{"compound": "orthorhombic SnPSe", "space_group": "Immm, no. 71", "method": "DFT-r2SCAN", "cell volume V (12 atoms) [Å³]": 343.2}
{"compound": "monoclinic MgCdS2", "space_group": "Cm, no. 8", "method": "DFT-PBEsol", "cell volume V [Å³]": 756.6, "number of formula units Z": 8}
{"compound": "rock-salt CdS", "space_group": "Fm-3m", "method": "DFT-r2SCAN", "cell volume V [Å³]": 163.0, "number of atoms in the cell": 8, "volume per atom [Å³]": 20.38}
{"compound": "monoclinic ordered Sn0.4Si0.1Ge0.5", "space_group": "Cm, no. 8", "method": "BEEF-vdW", "cell volume V [Å³]": 574.4, "number of atoms in the cell": 20, "volume per atom [Å³]": 28.72}